Zr3Ga4 [#71] was studied in DFT-PBEsol, where its volume of the conventional unit cell equals 256.3 Å³ and its number of formula units Z equals 2. Cd2SeCl2 [P3m1] was studied in r2SCAN+rVV10, where its volume of the conventional unit cell (5 atoms) equals 129.9 Å³.